InAl2CrSe6 [C2/c] / r²SCAN / calculated logarithmic volume derivative of the minimum direct bandgap: -2.51 eV / d ln M/d ln V: 0.50 / bulk modulus: 63.0 GPa
InCr3S5 [C2/m] / r²SCAN / calculated logarithmic volume derivative of the minimum direct bandgap: 1.26 eV / d ln M/d ln V: 0.29 / bulk modulus: 51.4 GPa
RbSbB2O6 [#31] / r²SCAN / calculated logarithmic volume derivative of the minimum direct bandgap: -8.16 eV / bulk modulus: 67.4 GPa